Computed values

tetragonal NiCdIn4(1 1 0) surface (I4/mcm, No. 140), slab: large
functional: RPBE
remark: relaxed again to a volume 9% larger than its try's
adsorption energy of H by RPBE: 0.127 eV
adsorption energy of CO by RPBE: -0.95 eV
adsorption energy of H less that of CO by RPBE: 1.08 eV

tetragonal ScVGe(0 0 1) surface (I4/mmm, No. 139)
functional: RPBE
adsorption energy of H by RPBE: -0.01 eV

monoclinic Mn2Fe3Ga3(3 1 -2) surface (Cm, No. 8), slab: large
functional: RPBE
adsorption energy of H by RPBE: -0.69 eV
adsorption energy of CH3 by RPBE: 0.61 eV
adsorption energy of H less that of CH3 by RPBE: -1.29 eV

orthorhombic Gd2Ni2In(0 1 0) surface (Cmmm, No. 65)
functional: RPBE
adsorption energy of H by RPBE: -0.66 eV
adsorption energy of O by RPBE: -1.68 eV
adsorption energy of H less that of O by RPBE: 1.02 eV